Simulation summary

With MACE-MPA-0 (machine-learned potential), we obtain for tetragonal PtSi<sub>2</sub>V<sub>2</sub> (space group No. 127) a polycrystalline shear modulus in the Voigt-Reuss-Hill approximation of 87.80 GPa, a VRH Young's modulus of 223.8 GPa, an elastic modulus C<sub>11</sub> of 329.9 GPa, an elastic modulus C<sub>12</sub> of 119.5 GPa, an elastic modulus C<sub>13</sub> of 128.9 GPa and an elastic modulus C<sub>33</sub> of 165.7 GPa.